According to r²SCAN, Sm4Mg7Ge6 (samarium magnesium germanide) (#12) has an energy above hull of 2 meV/atom, a states at Fermi level of 0.41 per eV per atom, an unenhanced Sommerfeld coefficient of 16.3 mJ/(mol K²) and a density of 5.28 g/cm³.
According to r²SCAN, Y5ZnSe4 (yttrium zinc selenide) (#87) has an energy above hull of 0.0 meV/atom, a cohesive energy of 4.95 eV/atom, a states at Fermi level of 0.30 per eV per atom, an unenhanced Sommerfeld coefficient of 7.2 mJ/(mol K²) and a density of 5.64 g/cm³.
According to r²SCAN, MnPdTiSe4 (manganese palladium titanium selenide) (#8) has an energy above hull of 88 meV/atom, a cohesive energy of 4.01 eV/atom, a states at Fermi level of 0.49 per eV per atom, an unenhanced Sommerfeld coefficient of 8.12 mJ/(mol K²) and a density of 6.17 g/cm³.
According to r²SCAN+rVV10, Ba2Ca2BiSbN (#107) has an energy above hull of 64 meV/atom, a cohesive energy of 3.89 eV/atom, a states at Fermi level of 0.49 per eV per atom, an unenhanced Sommerfeld coefficient of 7.98 mJ/(mol K²), a density of 5.33 g/cm³ and a formation energy with spin-orbit coupling of -1.190 eV/atom.
According to r²SCAN, intermetallic CaPtPb (#62) has an energy above hull of 0.0 meV/atom, a cohesive energy of 4.33 eV/atom, a states at Fermi level of 0.48 per eV per atom, an unenhanced Sommerfeld coefficient of 3.42 mJ/(mol K²), a density of 10.38 g/cm³ and a formation energy with spin-orbit coupling of -0.772 eV/atom.
According to r²SCAN, La4PdGe2 (lanthanum palladium germanide) (#122) has an energy above hull of 56 meV/atom, a cohesive energy of 4.78 eV/atom, a states at Fermi level of 0.84 per eV per atom, an unenhanced Sommerfeld coefficient of 13.86 mJ/(mol K²) and a density of 6.61 g/cm³.
At the r²SCAN level, intermetallic TaAl (#194) shows an entropy at 298.15 K of 59.42 J/(mol K).
According to PBEsol+DMFT, TaFe2B4 (tantalum iron boride) (#71) has an electronic heat capacity coefficient γ of 29.561 mJ/(mol K²).
At the r²SCAN level, intermetallic Sc6Cu5Al (#65) shows an energy above hull of 10 meV/atom, a cohesive energy of 4.24 eV/atom, a states at Fermi level of 0.65 per eV per atom, an unenhanced Sommerfeld coefficient of 18.4 mJ/(mol K²) and a density of 4.88 g/cm³.
At the PBEsol+DMFT level, Ta3NbSb4O4 (#1) shows an electronic heat capacity coefficient γ of 11.98 mJ/(mol K²).
According to r²SCAN, Y4GaS3 (I4/mmm) has an energy above hull of 0.0 meV/atom, a cohesive energy of 5.45 eV/atom, a states at Fermi level of 0.23 per eV per atom, an unenhanced Sommerfeld coefficient of 4.40 mJ/(mol K²) and a density of 4.84 g/cm³.
According to r²SCAN, Y2PdGa2 (C2/m) has an energy above hull of 19 meV/atom, a cohesive energy of 4.46 eV/atom, a states at Fermi level of 0.52 per eV per atom, an unenhanced Sommerfeld coefficient of 6.15 mJ/(mol K²) and a density of 6.56 g/cm³.